Calculated properties

r²SCAN gives Ca7Ni4Sn13 in P4/m a bulk elastic modulus of 61 GPa. r²SCAN predicts that Y2Pd6As3 in P-62m, #189 has a bulk elastic modulus of 126 GPa.